Simulation summary

HSE06+SOC gives holes in Li$_{2}$B$_{6}$O$_{9}$F$_{2}$ (Cc) (remark: The holes are so heavy that they may hop rather than move in bands, which the calculation assumes) a highest power factor normalised by the relaxation time at 300 K of 6.4 ×10¹⁰ W/(m K² s), a highest power factor normalised by the relaxation time at 600 K of 6.5 ×10¹⁰ W/(m K² s) and a highest power factor normalised by the relaxation time at 900 K of 6.2 ×10¹⁰ W/(m K² s).

r2SCAN+U+rVV10 gives the thallium iron bromide TlFeBr$_{5}$ (P$\bar{1}$) an energy above the hull (EAH) of 71 meV per atom, a ρ$_{calc}$ of 4.53 g/cm³ and a spin-orbit-corrected formation energy per atom of -0.599 eV per atom.

r2SCAN with HSE06 band edges gives an oxygen interstitial (O$_{i}$) in tungsten trioxide (WO$_{3}$) (P2$_{1}$/c) a ZPL energy for electron capture by the +1 charge state of 1.58 eV, a lattice reorganization energy λ (e⁻ capture, initial q = +1) of 1.57 eV, an average vibrational quantum for electron capture by a centre of charge +1 of 72 meV and a classical ΔE$_{b}$ for nonradiative electron capture at charge +1 of 0.00 eV.

DFT (PBEsol) predicts that MgAsP (C222) (+1.5% shear strain between [001] and [010]) has a median of the energy distribution of optical transitions of 3.653 eV, a total energy per atom referenced to zero strain of 0.409 meV per atom and a τ$_{shear}$ of 0.389 GPa.